Calculated properties

When AgReZr$_{2}$ (P4/mmm) is calculated with isotropic Eliashberg theory in PBEsol, the superconducting transition temperature from isotropic Eliashberg theory is 3.5 K.
When Al$_{2}$Fe$_{3}$Ge$_{3}$ (P-1) is calculated with r2SCAN meta-GGA, the volume is 13.3 Å^3/atom.
We ran r2SCAN meta-GGA on Li$_{3}$Sb$_{2}$Sm (P-3m1) (remark: 4f moments left out) and found that its magnetization M is 0.00 Bohr magnetons per atom.
We ran r2SCAN meta-GGA on GeHRhY (P4/nmm) and found that its volume is 15.0 Å^3/atom.
We ran r2SCAN meta-GGA on cubic double perovskite MgO$_{6}$Sr$_{2}$Te and found that its magnetization M is 0.00 Bohr magnetons per atom.
We ran r2SCAN+U on Li$_{2}$MgO$_{8}$Ti$_{3}$ (R-3m) and found that its magnetization M is 0.00 Bohr magnetons per atom.
We ran r2SCAN+U+rVV10 on Li5V2Mo3O10 (P-1) and found that its maximum magnetic moment on an individual atom is 1.64 Bohr magnetons and its ferromagnetic stabilization energy relative to the lowest competing magnetic order is -194 meV per magnetic atom.
We ran PET-OMAD-S (machine-learned potential) on NbW$_{2}$ (P-3m1) and found that its lowest Γ-point phonon frequency excluding acoustic modes (imaginary reported as negative) is 147.4 1/cm.
We ran r2SCAN meta-GGA on NiScSi$_{2}$ (Immm) and found that its magnetization M is 0.00 Bohr magnetons per atom.
When lithium gallium hydride (I-42m) is calculated with GGA-PBEsol, the volume is 9.8 Å^3/atom.
When SbSe$_{2}$Tl (Cm) is calculated with r2SCAN+rVV10, the ΔE$_{f}$ is -0.36 eV/atom.
When Pb2MgWO6 (Fm-3m) is calculated with DFT-LDA, the hole eff. mass (directional harmonic avg.) is 0.432 mₑ.
We ran linear response in r2SCAN on Zr2Al (I4/mcm) and found that its electron-phonon interaction constant λ is 0.54.
We ran the Bethe-Salpeter equation (on r2SCAN's bands, from G0W0's gap) on sodium cyanide phase III and found that its calculated excitation energy of the lowest bright exciton (using the G0W0 quasiparticle gap) is 6.53 eV.
We ran PET-MAD, by classical dynamics on Cu$_{2}$KNbS$_{4}$ (Pma2) (element: K, temperature: 800, vacancies: 2) (remark: an upper limit) and found that its base-10 logarithm of the potassium tracer diffusivity D* (or its upper bound) at 800 K and 2% vacancies on the K sublattice, by MD using a universal MLIP is -6.41 cm²/s and its log σ$_{ion}$ (or upper bound) for K from uMLIP MD at T = 800 K and 2% K-site vacancy concentration is -2.39 S/cm.
When Sn2Pt3Se10 (P-3m1) (on the lattice of Ti2Pt3Se10) is calculated with PBE+D3(BJ), the calculated VBM–CBM gap is 0.00 eV.
When AlCsTe$_{4}$Zn$_{2}$ (P2) is calculated with r2SCAN meta-GGA, the volume is 39.4 Å^3/atom.
When Al$_{3}$GaNi$_{3}$Si$_{2}$ (I-4m2) is calculated with GGA-PBE, the magnetization M is 0.00 Bohr magnetons per atom.
We ran GGA-PBEsol on rock-salt MgSe (Fm-3m) and found that its hole eff. mass (directional harmonic avg.) is 0.343 mₑ, its G$_{H}$ is 44.56 GPa, its modulus of elasticity (Hill average) is 109.0 GPa, its c$_{11}$ is 127.9 GPa and its c$_{12}$ is 34.34 GPa.
We ran SevenNet-0 (machine-learned potential) on AgAlCuZr (P4mm) and found that its lowest Γ-point phonon frequency excluding acoustic modes (imaginary reported as negative) is 104.0 1/cm.
We ran rev-vdW-DF2 on Au$_{2}$Cl$_{5}$Cs$_{2}$ (P-1) and found that its mass per unit volume is 4.75 g/cm3 and its electronic density of states at the Fermi level N(E$_{F}$) is 0.054 per eV per atom.
We ran r2SCAN meta-GGA on As$_{2}$GeTi$_{5}$ (Cmcm) and found that its mass per unit volume is 6.04 g/cm3, its cohesive energy is 5.03 eV/atom and its electronic density of states at the Fermi level N(E$_{F}$) is 0.636 per eV per atom.
When BeMgS$_{4}$Zn$_{2}$ (R3m) is calculated with GGA-PBEsol, the B$_{0}$ is 75 GPa.
When H$_{3}$Li$_{2}$Pt (Immm) is calculated with r2SCAN meta-GGA, the ω$_{log}$ (r2SCAN) is 38.9 meV, the London magnetic penetration depth of the defect-free crystal from r2SCAN is 39 nm, the r2SCAN superconducting coherence length in the clean limit is 8770 nm, the electron–phonon coupling constant times mean square phonon energy in r2SCAN is 2205 meV² and the B$_{c}$(0 K) is 1 mT.